First-principles data

r2SCAN shifted to the HSE06 gap gives SrGe2O5 [Cmce, no. 64] a lowest photon energy with direct absorption coefficient α_dir ≥ 1 μm⁻¹ of 4.45 eV, a calculated optical absorption onset relative to E_g of 0.34 eV, a lowest photon energy with direct absorption coefficient α_dir ≥ 10 μm⁻¹ of 6.07 eV, a direct-transition absorption coefficient α(589 nm) of 0.00 per μm and an ideal solar conversion efficiency of a 0.5 micron thick PV cell without phonon-assisted absorption of 0.0 %.

r2SCAN shifted to the HSE06 gap gives Y(CH3ON)2(HCO2)3 [C2] a lowest photon energy with direct absorption coefficient α_dir ≥ 1 μm⁻¹ of 6.51 eV, a calculated optical absorption onset relative to E_g of 0.06 eV, a lowest photon energy with direct absorption coefficient α_dir ≥ 10 μm⁻¹ of 6.79 eV, a direct-transition absorption coefficient α(589 nm) of 0.00 per μm and an ideal solar conversion efficiency of a 0.5 micron thick PV cell without phonon-assisted absorption of 0.0 %.

r2SCAN+rVV10 shifted to the HSE06 gap predicts that C10H13ClN2O4S [C2/m, no. 12] has a lowest photon energy with direct absorption coefficient α_dir ≥ 1 μm⁻¹ of 4.10 eV, a calculated optical absorption onset relative to E_g of 0.00 eV, a lowest photon energy with direct absorption coefficient α_dir ≥ 10 μm⁻¹ of 4.77 eV, a direct-transition absorption coefficient α(589 nm) of 0.00 per μm and an ideal solar conversion efficiency of a 0.5 micron thick PV cell without phonon-assisted absorption of 0.0 %.

r2SCAN shifted to the HSE06 gap gives KPuF4 [P4/mmm] a lowest photon energy with direct absorption coefficient α_dir ≥ 1 μm⁻¹ of 5.93 eV, a calculated optical absorption onset relative to E_g of 2.30 eV, a lowest photon energy with direct absorption coefficient α_dir ≥ 10 μm⁻¹ of 6.64 eV, a direct-transition absorption coefficient α(589 nm) of 0.00 per μm and an ideal solar conversion efficiency of a 0.5 micron thick PV cell without phonon-assisted absorption of 0.1 %.

r2SCAN+rVV10 shifted to the HSE06 gap gives C4H4O2 [P-1, no. 2] a lowest photon energy with direct absorption coefficient α_dir ≥ 1 μm⁻¹ of 5.31 eV, a calculated optical absorption onset relative to E_g of 0.15 eV, a lowest photon energy with direct absorption coefficient α_dir ≥ 10 μm⁻¹ of 5.52 eV, a direct-transition absorption coefficient α(589 nm) of 0.00 per μm and an ideal solar conversion efficiency of a 0.5 micron thick PV cell without phonon-assisted absorption of 0.0 %.

r2SCAN+U+rVV10 shifted to the HSE06 gap gives K3Na8Fe(NO3)2(SO4)6·6H2O [R-3, no. 148] a lowest photon energy with direct absorption coefficient α_dir ≥ 1 μm⁻¹ of 4.08 eV, a calculated optical absorption onset relative to E_g of 0.31 eV, a lowest photon energy with direct absorption coefficient α_dir ≥ 10 μm⁻¹ of 4.20 eV, a direct-transition absorption coefficient α(589 nm) of 0.00 per μm and an ideal solar conversion efficiency of a 0.5 micron thick PV cell without phonon-assisted absorption of 0.0 %.

r2SCAN+rVV10 shifted to the HSE06 gap gives (NH4)2Zn(H2P2O7)2·2H2O [P-1] a lowest photon energy with direct absorption coefficient α_dir ≥ 1 μm⁻¹ of 8.04 eV, a calculated optical absorption onset relative to E_g of 0.86 eV, a lowest photon energy with direct absorption coefficient α_dir ≥ 10 μm⁻¹ of 9.17 eV, a direct-transition absorption coefficient α(589 nm) of 0.00 per μm and an ideal solar conversion efficiency of a 0.5 micron thick PV cell without phonon-assisted absorption of 0.0 %.

r2SCAN+rVV10 shifted to the HSE06 gap gives YCmCl6 [C2] a lowest photon energy with direct absorption coefficient α_dir ≥ 1 μm⁻¹ of 5.90 eV, a calculated optical absorption onset relative to E_g of 0.34 eV, a lowest photon energy with direct absorption coefficient α_dir ≥ 10 μm⁻¹ of 6.12 eV, a direct-transition absorption coefficient α(589 nm) of 0.00 per μm and an ideal solar conversion efficiency of a 0.5 micron thick PV cell without phonon-assisted absorption of 0.0 %.

r2SCAN shifted to the HSE06 gap predicts that TiP4O12 [Pbcn, no. 60] has a lowest photon energy with direct absorption coefficient α_dir ≥ 1 μm⁻¹ of 4.64 eV, a calculated optical absorption onset relative to E_g of 0.02 eV, a lowest photon energy with direct absorption coefficient α_dir ≥ 10 μm⁻¹ of 4.70 eV, a direct-transition absorption coefficient α(589 nm) of 0.00 per μm and an ideal solar conversion efficiency of a 0.5 micron thick PV cell without phonon-assisted absorption of 0.0 %.

r2SCAN shifted to the HSE06 gap predicts that ordered MgGe0.5Si0.5N2 [Pmn2_1, no. 31] has a lowest photon energy with direct absorption coefficient α_dir ≥ 1 μm⁻¹ of 4.28 eV, a calculated optical absorption onset relative to E_g of 0.31 eV, a lowest photon energy with direct absorption coefficient α_dir ≥ 10 μm⁻¹ of 5.32 eV, a direct-transition absorption coefficient α(589 nm) of 0.00 per μm and an ideal solar conversion efficiency of a 0.5 micron thick PV cell without phonon-assisted absorption of 0.0 %.

r2SCAN+rVV10 shifted to the HSE06 gap gives Sr3PbBr8 [C222, no. 21] a lowest photon energy with direct absorption coefficient α_dir ≥ 1 μm⁻¹ of 5.06 eV, a calculated optical absorption onset relative to E_g of 0.17 eV, a lowest photon energy with direct absorption coefficient α_dir ≥ 10 μm⁻¹ of 5.10 eV, a direct-transition absorption coefficient α(589 nm) of 0.00 per μm and an ideal solar conversion efficiency of a 0.5 micron thick PV cell without phonon-assisted absorption of 0.0 %.

r2SCAN shifted to the HSE06 gap predicts that Tl2Zn3TcF12 [R-3m] has a lowest photon energy with direct absorption coefficient α_dir ≥ 1 μm⁻¹ of 5.43 eV, a calculated optical absorption onset relative to E_g of 1.04 eV, a lowest photon energy with direct absorption coefficient α_dir ≥ 10 μm⁻¹ of 6.30 eV, a direct-transition absorption coefficient α(589 nm) of 0.00 per μm and an ideal solar conversion efficiency of a 0.5 micron thick PV cell without phonon-assisted absorption of 0.0 %.

r2SCAN+rVV10 shifted to the HSE06 gap predicts that C12H8Br2N2O2Os [Pc, no. 7] has a lowest photon energy with direct absorption coefficient α_dir ≥ 1 μm⁻¹ of 2.94 eV, a calculated optical absorption onset relative to E_g of 0.10 eV, a lowest photon energy with direct absorption coefficient α_dir ≥ 10 μm⁻¹ of 3.17 eV, a direct-transition absorption coefficient α(589 nm) of 0.00 per μm and an ideal solar conversion efficiency of a 0.5 micron thick PV cell without phonon-assisted absorption of 4.0 %.

r2SCAN shifted to the HSE06 gap+SOC predicts that CaPbBr4 [C2/m, no. 12] has a lowest photon energy with direct absorption coefficient α_dir ≥ 1 μm⁻¹ of 3.47 eV, a calculated optical absorption onset relative to E_g of 0.09 eV, a lowest photon energy with direct absorption coefficient α_dir ≥ 10 μm⁻¹ of 3.83 eV, a direct-transition absorption coefficient α(589 nm) of 0.00 per μm and an ideal solar conversion efficiency of a 0.5 micron thick PV cell without phonon-assisted absorption of 1.3 %.

r2SCAN+rVV10 shifted to the HSE06 gap predicts that AgN2Br [Amm2, no. 38] has a lowest photon energy with direct absorption coefficient α_dir ≥ 1 μm⁻¹ of 3.32 eV, a calculated optical absorption onset relative to E_g of 0.01 eV, a lowest photon energy with direct absorption coefficient α_dir ≥ 10 μm⁻¹ of 3.55 eV, a direct-transition absorption coefficient α(589 nm) of 0.00 per μm and an ideal solar conversion efficiency of a 0.5 micron thick PV cell without phonon-assisted absorption of 2.1 %.

r2SCAN shifted to the HSE06 gap gives CuAs2O6 [C2/m, no. 12] a lowest photon energy with direct absorption coefficient α_dir ≥ 1 μm⁻¹ of 4.30 eV, a calculated optical absorption onset relative to E_g of 0.66 eV, a lowest photon energy with direct absorption coefficient α_dir ≥ 10 μm⁻¹ of 4.53 eV, a direct-transition absorption coefficient α(589 nm) of 0.00 per μm and an ideal solar conversion efficiency of a 0.5 micron thick PV cell without phonon-assisted absorption of 0.2 %.

r2SCAN shifted to the HSE06 gap predicts that Gd2Si2O7 (gadolinium pyrosilicate) [P4_12_12, no. 92] has a lowest photon energy with direct absorption coefficient α_dir ≥ 1 μm⁻¹ of 6.89 eV, a calculated optical absorption onset relative to E_g of 0.25 eV, a lowest photon energy with direct absorption coefficient α_dir ≥ 10 μm⁻¹ of 7.06 eV, a direct-transition absorption coefficient α(589 nm) of 0.00 per μm and an ideal solar conversion efficiency of a 0.5 micron thick PV cell without phonon-assisted absorption of 0.0 %.

r2SCAN+rVV10 shifted to the HSE06 gap gives C12H12N2O7 [P2_12_12, no. 18] a lowest photon energy with direct absorption coefficient α_dir ≥ 1 μm⁻¹ of 4.35 eV, a calculated optical absorption onset relative to E_g of 0.42 eV, a lowest photon energy with direct absorption coefficient α_dir ≥ 10 μm⁻¹ of 4.54 eV, a direct-transition absorption coefficient α(589 nm) of 0.00 per μm and an ideal solar conversion efficiency of a 0.5 micron thick PV cell without phonon-assisted absorption of 0.0 %.

r2SCAN+rVV10 shifted to the HSE06 gap predicts that Hg(ClO4)2·6H2O [P-3m1, no. 164] has a lowest photon energy with direct absorption coefficient α_dir ≥ 1 μm⁻¹ of 6.18 eV, a calculated optical absorption onset relative to E_g of 0.54 eV, a lowest photon energy with direct absorption coefficient α_dir ≥ 10 μm⁻¹ of 6.50 eV, a direct-transition absorption coefficient α(589 nm) of 0.00 per μm and an ideal solar conversion efficiency of a 0.5 micron thick PV cell without phonon-assisted absorption of 0.0 %.

r2SCAN shifted to the HSE06 gap gives Li6SeBr2Cl2 [C2/m, no. 12] a lowest photon energy with direct absorption coefficient α_dir ≥ 1 μm⁻¹ of 4.83 eV, a calculated optical absorption onset relative to E_g of 0.14 eV, a lowest photon energy with direct absorption coefficient α_dir ≥ 10 μm⁻¹ of 5.76 eV, a direct-transition absorption coefficient α(589 nm) of 0.00 per μm and an ideal solar conversion efficiency of a 0.5 micron thick PV cell without phonon-assisted absorption of 0.0 %.

r2SCAN+rVV10 shifted to the HSE06 gap gives FrCaI3 [P6_3/mmc, no. 194] a lowest photon energy with direct absorption coefficient α_dir ≥ 1 μm⁻¹ of 4.70 eV, a calculated optical absorption onset relative to E_g of 0.36 eV, a lowest photon energy with direct absorption coefficient α_dir ≥ 10 μm⁻¹ of 4.92 eV, a direct-transition absorption coefficient α(589 nm) of 0.00 per μm and an ideal solar conversion efficiency of a 0.5 micron thick PV cell without phonon-assisted absorption of 0.0 %.

r2SCAN shifted to the HSE06 gap predicts that Na2H2Se [C2/c] has a lowest photon energy with direct absorption coefficient α_dir ≥ 1 μm⁻¹ of 4.34 eV, a calculated optical absorption onset relative to E_g of 0.13 eV, a lowest photon energy with direct absorption coefficient α_dir ≥ 10 μm⁻¹ of 4.46 eV, a direct-transition absorption coefficient α(589 nm) of 0.00 per μm and an ideal solar conversion efficiency of a 0.5 micron thick PV cell without phonon-assisted absorption of 0.0 %.

r2SCAN+rVV10 shifted to the HSE06 gap gives C6H10N18O4 [P2_1/c, no. 14] a lowest photon energy with direct absorption coefficient α_dir ≥ 1 μm⁻¹ of 3.23 eV, a calculated optical absorption onset relative to E_g of 0.09 eV, a lowest photon energy with direct absorption coefficient α_dir ≥ 10 μm⁻¹ of 3.23 eV, a direct-transition absorption coefficient α(589 nm) of 0.00 per μm and an ideal solar conversion efficiency of a 0.5 micron thick PV cell without phonon-assisted absorption of 2.4 %.

r2SCAN shifted to the HSE06 gap gives NaTlF4 [P3121] a lowest photon energy with direct absorption coefficient α_dir ≥ 1 μm⁻¹ of 4.73 eV, a calculated optical absorption onset relative to E_g of 0.49 eV, a lowest photon energy with direct absorption coefficient α_dir ≥ 10 μm⁻¹ of 5.13 eV, a direct-transition absorption coefficient α(589 nm) of 0.00 per μm and an ideal solar conversion efficiency of a 0.5 micron thick PV cell without phonon-assisted absorption of 0.0 %.